Calculations on positive charge carriers (holes) in TeSe₅ (C2, No. 5) with PBEsol on HSE06 bands with spin–orbit coupling (remark: The mobility isn't shown to be converged with the carriers' mesh of wavevectors; Its two meshes differ by a factor of 1.5 or more, so the mobility and what follows from it may be far off; The power factor isn't converged with the carriers' mesh of wavevectors) yield a drift mobility at 300 K of 180 cm²/(V s), a weighted mobility at 300 K of 240 cm²/(V s), a diffusion coefficient at 300 K of 4.7 cm²/s, a momentum relaxation time at 300 K of 40 fs, a conductivity mass at 300 K of 0.40 m_e and a density of states mass of all valleys at 300 K of 1.2 m_e.